formula; symmetry; case; method; remark; result
Sc6Se2S3; C2/m, no. 12; -; r2SCAN meta-GGA; -; theoretical band gap 0.0 eV
La2Th; I4/mmm; -; r2SCAN meta-GGA; -; "mean Bader charge (La) 0.28 e; mean Bader charge (Th) -0.56 e"
B2 LiAg; -; -; HSE06 + SOC; -; "undoped Seebeck coefficient with scattering by density of states (300 K) 0 μV/K; undoped Seebeck coefficient with scattering by density of states (600 K) 1 μV/K; undoped Seebeck coefficient with scattering by density of states (900 K) 2 μV/K"
Bi2Sb2S3Te3; R-3m, no. 166; strained +4.5% in shear between [1-100] and [0001]; PET-MAD-S 1.6+D3(BJ) (machine-learned potential); -; lowest optical phonon at the zone centre (negative if imaginary) 11.80 cm⁻¹
AsAtO5; Cc, no. 9; -; r2SCAN meta-GGA; -; "nearest neighbours (As–O) 1.68 Å; nearest neighbours (At–O) 1.88 Å"
Cs4CaU3O12; Im-3m; -; r2SCAN shifted to the HSE06 gap + SOC; -; "refractive index at long wavelengths 2.04; electronic permittivity 4.16; refractive index at 589 nm 2.11; Abbe number 20; onset of direct absorption at 1 per μm 3.36 eV; theoretical onset above band gap 0.26 eV"
Dy5C2Br9; P21/c, no. 14; -; r2SCAN+rVV10 shifted to the HSE06 gap; -; "refractive index at long wavelengths 2.21; electronic permittivity 4.89; refractive index at 589 nm 2.29; birefringence at long wavelengths 0.077; birefringence at 589 nm 0.099; onset of direct absorption at 1 per μm 1.78 eV"
glassy Ti0.83Pb0.17O1.83; -; -; r2SCAN+rVV10; a learned potential made the glass; "harmonic heat capacity (100 K) 0.203 J/(g K); harmonic heat capacity (150 K) 0.311 J/(g K); harmonic heat capacity (200 K) 0.395 J/(g K); harmonic heat capacity (250 K) 0.458 J/(g K); harmonic heat capacity (300 K) 0.505 J/(g K); harmonic heat capacity (400 K) 0.565 J/(g K)"
monoclinic ZrO2; -; vacancy-silicon pair (v_Zr–Si_Zr); r2SCAN meta-GGA; "the host may rearrange around Si_Zr–v_Zr(0); the host may rearrange around v_Zr(0); v_Zr can rearrange into a lower defect"; binding energy (positive if they attract) (Si_Zr(0) + v_Zr(0) → Si_Zr–v_Zr(0)) 0.92 eV
InMoO4; Cmmm, no. 65; -; r2SCAN+U; -; "effective density of valence states at 300 K 6.1e+19 per cm³; distance to the next valence band of its spin 1.30 eV; distance to the valence top of the other spin 0.98 eV"
LaAgTeSe; P21/c, no. 14; -; r2SCAN+rVV10 shifted to the HSE06 gap; -; "refractive index at long wavelengths 3.17; electronic permittivity 10.0; refractive index at 589 nm 3.73; birefringence at long wavelengths 0.198; birefringence at 589 nm 0.238; onset of direct absorption at 1 per μm 1.29 eV"
MnCu5Au6; P2/m; -; r2SCAN meta-GGA; -; largest spin moment within a sphere 4.18 μB
monoclinic Li2CO3; -; hole carriers; r2SCAN + SOC; The holes are so heavy that they may hop rather than move in bands, which the calculation assumes; "Seebeck coefficient at 300 K (doping 1e+18 per cm³) 822 μV/K; Seebeck coefficient at 300 K (doping 1e+19 per cm³) 624 μV/K; Seebeck coefficient at 300 K (doping 1e+20 per cm³) 426 μV/K; Seebeck coefficient at 300 K (doping 1e+21 per cm³) 228 μV/K"
Rh5Sn3; Cmmm, no. 65; -2.4% isotropic strain within the (001) plane; DFT (PBEsol); -; theoretical band gap 0.0 eV
SrFeO(BO3); Pnma; (100) surface; r2SCAN+U; -; surface ionization energy 6.2 eV
Cs2AgCaBr5; Cmc21; -; r2SCAN meta-GGA; -; r2SCAN gap without the coupling 3.39 eV